Cr2Se3 [P-1] / r2SCAN meta-GGA / saturation magnetic polarisation Js 0.69 T / spin polarization ratio at the Fermi level 100 %
AmFrF6 [R-3, #148] / r2SCAN meta-GGA / saturation magnetic polarisation Js 0.29 T
RhCe2Si3 [P6/mmm, #191] / r2SCAN meta-GGA / saturation magnetic polarisation Js 0.12 T / spin polarization ratio at the Fermi level 56 %
InPuBr4 [C2/c] / r²SCAN+rVV10 / saturation magnetic polarisation Js 0.27 T
Cu2PbNaCl6 [P1, #1] / r²SCAN+U+rVV10 / saturation magnetic polarisation Js 0.052 T / spin polarization ratio at the Fermi level -100 %
Ga3MnSc4 [R-3m, #166] / r2SCAN meta-GGA / saturation magnetic polarisation Js 0.22 T / spin polarization ratio at the Fermi level -30 %
Sc7S [Cmcm, #63] / r2SCAN meta-GGA / saturation magnetic polarisation Js 0.12 T / spin polarization ratio at the Fermi level 15 %
Rh2HfEu [P4/mmm, #123] / r2SCAN meta-GGA / saturation magnetic polarisation Js 1.05 T / spin polarization ratio at the Fermi level 42 %